First-principles data

formula & symmetry & theory & result \\
\hline
Ca2LaTaO6 & Pc & hybrid DFT (HSE06) & unit cell volume 272.8 Å³; number of formula units Z 2 \\
SrSnS$_{3}$ & No. 62 & r2SCAN+rVV10 & conventional cell volume (20 atoms) 451.8 Å³ \\
Zr$_{3}$IrGa$_{5}$ & No. 189 & PET-OMat-S (machine-learned potential) & unit cell volume (Z = 1) 159.6 Å³ \\
Sr$_{3}$MgNb$_{2}$O$_{9}$ & No. 164 & DFT (r2SCAN) & cell volume (Z = 1) 192.7 Å³; volume per atom 12.85 Å³ \\
MgMo2O5 & Cmcm & r2SCAN+U & cell volume (32 atoms) 402.6 Å³ \\
Sr$_{2}$ScTaO$_{6}$ & No. 87 & DFT (r2SCAN) & unit-cell volume (20 atoms) 261.8 Å³ \\
Cu$_{3}$Mo$_{2}$O$_{8}$(OH)$_{2}$ & No. 2 & DFT (r2SCAN) & cell volume 207.2 Å³; number of formula units Z 1 \\
Mg$_{2}$ZrS$_{2}$O$_{2}$ & No. 8 & optPBE-vdW & unit cell volume (Z = 2) 251.5 Å³; volume per atom 17.97 Å³ \\
In$_{5}$GaSe$_{6}$ & No. 8 & r2SCAN+D3(BJ) & unit cell volume (24 atoms) 689.3 Å³ \\
FePS$_{4}$ & No. 12 & r2SCAN+rVV10 & cell volume 208.2 Å³; number of formula units Z 2; volume per atom 17.35 Å³ \\
Ca2ZnO3 & Immm & rigid-ion Morse (force field) & unit cell volume 152.2 Å³; number of formula units Z 2 \\
Ni3Ti-type ZrPd$_{3}$ & - & DFT (r2SCAN) & unit cell volume (16 atoms) 256.0 Å³ \\
ZrMo2O8 & Pmn21 & r2SCAN+D3(BJ)-ATM & unit-cell volume 395.9 Å³; number of formula units Z 2 \\
β-AgBiSe$_{2}$ & - & DFT-PBEsol & volume of the unit cell (hexagonal axes) 285.2 Å³; number of formula units Z 3; volume per atom 23.76 Å³ \\
Ti$_{4}$V$_{2}$O$_{11}$ & No. 2 & r2SCAN+U & volume of the conventional unit cell 356.0 Å³; number of atoms in the cell 34 \\
Cu$_{3}$PdNi$_{4}$ & No. 166 & DFT (r2SCAN) & unit cell volume (hexagonal axes) 275.1 Å³; number of formula units Z 3 \\